First-principles data

VCo2Zn (space group Fm-3m, #225), transition: Néel
functional: PBE force theorem
Curie-Weiss temperature ΘCW from force-theorem exchange parameters: 117 K
magnon bandwidth from the magnetic force theorem: 291 meV
force-theorem magnon velocity: 34.2 km s⁻¹